Computed values

Within DFT-r2SCAN, Cu$_{12}$In$_3$Sn intermetallic in P4/mmm is found to have a ΔH$_f$ of 0.0 eV atom⁻¹.
Within r²SCAN+rVV10, Mg1 Rb1 S3 Sb1 in P2$_1$/m is found to have a ΔH$_f$ of -1.1 eV atom⁻¹.
PtCu2Al in F-43m was studied in DFT-r2SCAN, where its ΔH$_f$ equals -0.5 eV atom⁻¹.
C$_{15}$H$_{12}$N$_2$OS in P-1 was studied in r²SCAN+rVV10, where its ΔH$_f$ equals -0.1 eV atom⁻¹.
ScAuGaAl intermetallic in Pmmm was studied in DFT-r2SCAN, where its ΔH$_f$ equals -0.6 eV atom⁻¹.
Within BEEF-vdW, 1T-ZrS2 in P-3m1 is found to have a ΔH$_f$ of -1.6 eV atom⁻¹. Measurements on it find a formation enthalpy of -1.995 eV/atom (hexagonal, 298 K).
Within DFT-r2SCAN, P1 Te1 Ti1 in Immm is found to have a ΔH$_f$ of -0.8 eV atom⁻¹.
BaSrGa$_4$Te$_8$ (barium strontium gallium telluride) in C222 was studied in AM05 (remark: doubtful: it includes the strain energy of another functional's geometry), where its ΔH$_f$ equals -0.7 eV atom⁻¹.
Within AM05, Pt$_5$NiPdSi$_2$ (platinum nickel palladium silicide) in I-4m2 (remark: doubtful: it includes the strain energy of another functional's geometry) is found to have a ΔH$_f$ of -0.4 eV atom⁻¹.
Ge2ON2 in P63/m was studied in DFT-r2SCAN, where its ΔH$_f$ equals -0.6 eV atom⁻¹.
Within DFT-r2SCAN, Hf$_2$Zr$_3$Si$_4$ (hafnium zirconium silicide) in P2$_1$/c is found to have a ΔH$_f$ of -0.9 eV atom⁻¹.
SrZr$_2$O$_5$ (strontium zirconium oxide) in C2/m was studied in DFT-r2SCAN, where its ΔH$_f$ equals -3.5 eV atom⁻¹.